* PtCuCl$_5$ (space group #15): r2SCAN+U+rVV10 ε$_2$^inter(3 eV) 5.3, ε$_2$^inter(5 eV) 1.6
* 4H-niobium diselenide (space group #187): r2SCAN+rVV10 ε$_2$^inter(0.5 eV) 0.10, ε$_2$^inter(0.75 eV) 0.27, ε$_2$^inter(1 eV) 4.9, ε$_2$^inter(1.25 eV) 4.2, ε$_2$^inter(1.5 eV) 8.5, ε$_2$^inter(2 eV) 5.6
* Mg2PdAg5 (space group Pbam): r2SCAN ε$_2$^inter(0.5 eV) 104, ε$_2$^inter(0.75 eV) 26, ε$_2$^inter(1 eV) 12, ε$_2$^inter(1.25 eV) 7.4, ε$_2$^inter(1.5 eV) 5.3, ε$_2$^inter(2 eV) 3.6
* InSc$_2$ (space group #189): r2SCAN ε$_2$^inter(3 eV) 9.1, ε$_2$^inter(5 eV) 5.8
* CuVSi$_2$ (space group #129): r2SCAN ε$_2$^inter(0.5 eV) 11, ε$_2$^inter(0.75 eV) 26, ε$_2$^inter(1 eV) 28, ε$_2$^inter(1.25 eV) 25, ε$_2$^inter(1.5 eV) 27, ε$_2$^inter(2 eV) 28
* Fe5Ir (space group Cmmm): r2SCAN ε$_2$^inter(0.5 eV) 91, ε$_2$^inter(0.75 eV) 60, ε$_2$^inter(1 eV) 37, ε$_2$^inter(1.25 eV) 30, ε$_2$^inter(1.5 eV) 28, ε$_2$^inter(2 eV) 22
* AsTe2 (space group C2/m): r2SCAN+rVV10 ε$_2$^inter(0.5 eV) 25, ε$_2$^inter(0.75 eV) 12, ε$_2$^inter(1 eV) 12, ε$_2$^inter(1.25 eV) 16, ε$_2$^inter(1.5 eV) 22, ε$_2$^inter(2 eV) 36
* Ir2AlB2 (space group I4/mmm): r2SCAN ε$_2$^inter(0.5 eV) 12, ε$_2$^inter(0.75 eV) 9.0, ε$_2$^inter(1 eV) 9.2, ε$_2$^inter(1.25 eV) 6.1, ε$_2$^inter(1.5 eV) 4.9, ε$_2$^inter(2 eV) 4.0
* Sr2MgNbO6 (space group Fm-3m): r2SCAN ε$_2$^inter(3 eV) 0.04, ε$_2$^inter(5 eV) 5.4
* SnNbTa$_4$ (space group #12): r2SCAN ε$_2$^inter(0.5 eV) 69, ε$_2$^inter(0.75 eV) 49, ε$_2$^inter(1 eV) 42, ε$_2$^inter(1.25 eV) 35, ε$_2$^inter(1.5 eV) 29, ε$_2$^inter(2 eV) 24
* Co$_{21}$Re$_2$B$_6$ (space group #225): r2SCAN ε$_2$^inter(3 eV) 18, ε$_2$^inter(5 eV) 8.4
* Al$_8$Zn$_3$Ca$_3$ (space group #71): r2SCAN ε$_2$^inter(0.5 eV) 55, ε$_2$^inter(0.75 eV) 59, ε$_2$^inter(1 eV) 46, ε$_2$^inter(1.25 eV) 34, ε$_2$^inter(1.5 eV) 29, ε$_2$^inter(2 eV) 31
* Cu$_2$Rh$_3$La (space group #191): r2SCAN ε$_2$^inter(0.5 eV) 94, ε$_2$^inter(0.75 eV) 62, ε$_2$^inter(1 eV) 51, ε$_2$^inter(1.25 eV) 57, ε$_2$^inter(1.5 eV) 36, ε$_2$^inter(2 eV) 25
* La2ZrIr4Ga3 (space group P-4m2): r2SCAN ε$_2$^inter(3 eV) 17, ε$_2$^inter(5 eV) 9.9
* ZnCuZr$_4$ (space group #97): r2SCAN ε$_2$^inter(0.5 eV) 109, ε$_2$^inter(0.75 eV) 54, ε$_2$^inter(1 eV) 47, ε$_2$^inter(1.25 eV) 49, ε$_2$^inter(1.5 eV) 37, ε$_2$^inter(2 eV) 19
* Zn$_4$Ni$_5$Mo (space group #123): r2SCAN ε$_2$^inter(3 eV) 11, ε$_2$^inter(5 eV) 8.3
* SnTiHf (space group #194): r2SCAN ε$_2$^inter(0.5 eV) 88, ε$_2$^inter(0.75 eV) 58, ε$_2$^inter(1 eV) 40, ε$_2$^inter(1.25 eV) 32, ε$_2$^inter(1.5 eV) 27, ε$_2$^inter(2 eV) 16
* RhCaGe (space group #14): r2SCAN ε$_2$^inter(0.5 eV) 45, ε$_2$^inter(0.75 eV) 38, ε$_2$^inter(1 eV) 35, ε$_2$^inter(1.25 eV) 24, ε$_2$^inter(1.5 eV) 19, ε$_2$^inter(2 eV) 14
* cobalt disilicide (CoSi$_2$) (space group #64): r2SCAN ε$_2$^inter(0.5 eV) 36, ε$_2$^inter(0.75 eV) 31, ε$_2$^inter(1 eV) 30, ε$_2$^inter(1.25 eV) 17, ε$_2$^inter(1.5 eV) 11, ε$_2$^inter(2 eV) 9.9
* BiMg2IrO8 (space group Cmmm): r2SCAN ε$_2$^inter(0.5 eV) 1.5, ε$_2$^inter(0.75 eV) 5.7, ε$_2$^inter(1 eV) 4.9, ε$_2$^inter(1.25 eV) 7.6, ε$_2$^inter(1.5 eV) 8.7, ε$_2$^inter(2 eV) 14
* AlIr$_2$Sr$_2$ (space group #15): r2SCAN ε$_2$^inter(0.5 eV) 30, ε$_2$^inter(0.75 eV) 24, ε$_2$^inter(1 eV) 22, ε$_2$^inter(1.25 eV) 17, ε$_2$^inter(1.5 eV) 17, ε$_2$^inter(2 eV) 15
* HfPdAu (space group I4mm): r2SCAN ε$_2$^inter(0.5 eV) 0.62, ε$_2$^inter(0.75 eV) 4.0, ε$_2$^inter(1 eV) 7.3, ε$_2$^inter(1.25 eV) 16, ε$_2$^inter(1.5 eV) 11, ε$_2$^inter(2 eV) 7.1
* CoV (space group #221): r2SCAN ε$_2$^inter(0.5 eV) 56, ε$_2$^inter(0.75 eV) 29, ε$_2$^inter(1 eV) 22, ε$_2$^inter(1.25 eV) 15, ε$_2$^inter(1.5 eV) 17, ε$_2$^inter(2 eV) 32
* Rh$_2$MgSr$_2$ (space group #127): r2SCAN ε$_2$^inter(0.5 eV) 20, ε$_2$^inter(0.75 eV) 19, ε$_2$^inter(1 eV) 28, ε$_2$^inter(1.25 eV) 29, ε$_2$^inter(1.5 eV) 19, ε$_2$^inter(2 eV) 16